DFT results

At the r²SCAN level, KNi2Sb2P2 in Immm (+1.5% shear strain between [010] and [001]) shows a calculated band gap of 0.0 eV.
At the r²SCAN level, HfNi3Pt4 in I4/mmm shows a wavelength of the dip in R(λ) of 610 nm and a dip reflectivity R$_{dip}$ of 54 %.
According to r²SCAN+rVV10, amorphous Ge24Se54Te22 (remark: a learned potential made the glass; this method failed its lab check; its conductivities tend to be low) has an Allen–Feldman (AF) thermal conductivity at T = 300 K of 0.132 W/(m K) and a thermal diffusivity at 300 K of 0.109 mm²/s.
According to r²SCAN, rhombohedral nickel monoaluminide in R-3, no. 148 has an ε$_{1}$ at 633 nm of 1.7 and an imaginary part of the relative permittivity at 633 nm of 16.